Q: What does r2SCAN+rVV10 give for K2VAs2 (Ibam)?
A: The mean force-constant self-term for K is 30 N/m, the mean force-constant self-term for V is 207 N/m and the mean force-constant self-term for As is 108 N/m.

Task: estimate the r2SCAN result for PtInF₆ (P1̄, triclinic).
Answer: mean force-constant self-term for Pt 519 N/m, mean force-constant self-term for In 318 N/m and mean force-constant self-term for F 132 N/m

Q: What does r2SCAN give for LiGdSe₂ (R3̄m, rhombohedral)?
A: The mean force-constant self-term for Li is 13 N/m, the mean force-constant self-term for Gd is 124 N/m and the mean force-constant self-term for Se is 86 N/m.

Q: What does r2SCAN give for SrCuO₂(O₂) (P1̄, triclinic)?
A: The mean force-constant self-term for Sr is 106 N/m, the mean force-constant self-term for Cu is 407 N/m and the mean force-constant self-term for O is 241 N/m.

Task: estimate the r2SCAN result for monoclinic HfO2 (P21/c).
Answer: mean force-constant self-term for Hf 381 N/m and mean force-constant self-term for O 232 N/m

Task: estimate the r2SCAN+rVV10 result for Mg₂Te₃ (C2/c, monoclinic).
Answer: mean force-constant self-term for Mg 58 N/m and mean force-constant self-term for Te 85 N/m

Q: What does r2SCAN+rVV10 give for AgZn₂AlTe₄ (I4̄2m, tetragonal)?
A: The mean force-constant self-term for Ag is 59 N/m, the mean force-constant self-term for Zn is 82 N/m, the mean force-constant self-term for Al is 140 N/m and the mean force-constant self-term for Te is 124 N/m.

Task: estimate the r2SCAN result for TlBa₂NbO₆ (I4/m, tetragonal).
Answer: mean force-constant self-term for Tl 231 N/m, mean force-constant self-term for Ba 89 N/m, mean force-constant self-term for Nb 414 N/m and mean force-constant self-term for O 146 N/m